r²SCAN gives tetragonal ZnFe$_4$Ti$_5$ [P4/mmm, tetragonal] a bulk modulus of 150 GPa.

r²SCAN predicts that orthorhombic In$_6$ZrSc$_5$ [Immm, orthorhombic] has a bulk modulus of 76 GPa.

r²SCAN gives Cr5Si [Cmmm] a bulk modulus of 95 GPa.

PET-OMat-S (machine-learned potential) gives MoMnFeAl [F-43m] a bulk modulus of 229 GPa.